DFT results

[DFT-r2SCAN] YMg₂Co (space group P1̄): mean Bader basin volume (Y) = 19.1 Å³, mean Bader basin volume (Mg) = 15.7 Å³, mean Bader basin volume (Co) = 33.9 Å³